Calculated properties

formula & space group & method & remark & result \\
\hline
rhombohedral Cs2 F12 Na1 V3 & R$\bar{3}$ & r²SCAN+U & - & cell volume V (hexagonal axes) 884.0 Å³; number of formula units Z 3 \\
tetragonal Ba1 Ca1 Cu1 La2 & P4/mmm & PET-OMAD-S (machine-learned potential) & - & cell volume V (5 atoms) 185.4 Å³; volume per atom 37.07 Å³ \\
trigonal O9 Ti3 Y2 & P$\bar{3}$c1 & DFT (r2SCAN) & - & cell volume V 329.8 Å³; number of formula units Z 2; volume per atom 11.78 Å³ \\
Mn2Co4AlGe & R-3m & hybrid DFT (HSE06) & doubtful & cell volume V (hexagonal axes, 24 atoms) 315.3 Å³ \\
rhombohedral H1 K1 S1 & R3m & DFT (LDA) & - & cell volume V (hexagonal axes, 9 atoms) 186.1 Å³ \\
brookite TiO$_2$ & Pbca & PET-OMAD-S+D3(BJ) (machine-learned potential) & - & cell volume V (24 atoms) 251.1 Å³ \\
orthorhombic Cu1 Sr2 Zn1 & Amm2 & DFT (r2SCAN) & - & cell volume V (8 atoms) 239.3 Å³ \\
hexagonal Ge2 Nb3 Si1 Ti3 & P$\bar{6}$2m & r²SCAN+D3(BJ)+SOC & - & cell volume V (Z = 1) 143.6 Å³; volume per atom 15.96 Å³ \\
trigonal S2 Se4 Sn5 Te4 & P3m1 & r²SCAN+rVV10 & - & cell volume V 421.5 Å³; number of formula units Z 1 \\
rhombohedral Hg4 Se2 Te5 Zn3 & R3m & DFT (LDA) & - & cell volume V (hexagonal axes) 1235 Å³; number of atoms in the cell 42 \\
triclinic C$_{13}$H$_{17}$N$_5$OS$_2$Zn & P$\bar{1}$ & r²SCAN+rVV10 & - & cell volume V (78 atoms) 794.8 Å³ \\
tetragonal As1 In3 P2 & I$\bar{4}$m2 & DFT (PBEsol) & - & cell volume V (12 atoms) 315.8 Å³; volume per atom 26.32 Å³ \\
tetragonal S1 Se1 Sn2 & P4/mmm & PET-OMat-S (machine-learned potential) & - & cell volume V 105.5 Å³; number of formula units Z 1 \\
orthorhombic Ga2 P1 Sb1 & Pmm2 & SevenNet-0 (machine-learned potential) & - & cell volume V 396.5 Å³; number of formula units Z 4 \\
orthorhombic Br2 Cl4 Sn3 & Amm2 & optB86b-vdW & - & cell volume V 496.6 Å³; number of formula units Z 2; volume per atom 27.59 Å³ \\
tetragonal Bi1 Eu2 K1 O1 & P4/mmm & DFT (r2SCAN) & - & cell volume V (Z = 1) 132.3 Å³ \\